Formula & Space group & Case & Theory & DMFT magnetic-ion character of the band-edge states (lesser of the two edge values, 0 if there is no gap or a broad band defines it) [%] \\
\hline
Y2Nb2O7 pyrochlore & - & double counting: following, bands: pbesol, kelvin: 600 & PBEsol+DMFT at 600 K & 0.00 \\
filled skutterudite LaFe4P12 & - & - & r2SCAN+DMFT at 600 K with a fixed double counting & 0.00 \\
Ni4Ir & I4/m & - & PBEsol+DMFT at 600 K with a fixed double counting & 0.00 \\
NaFe4N4 & #1 & - & r2SCAN+DMFT at 600 K with a fixed double counting & 0.00 \\